Calculated properties

r2SCAN+U+rVV10 predicts that KNiBr3 (P63/mmc) has an electron DOS effective mass of 9.4 m_e, a conduction-band effective DOS at room temperature of 7.2e+20 per cm³, a gap to the next-higher conduction band in the same spin channel of 0.00 eV, an effective hole mass of 2.1 m_e, a hole density-of-states effective mass of 6.4 m_e and an effective DOS Nv (T = 300 K) of 4.1e+20 per cm³.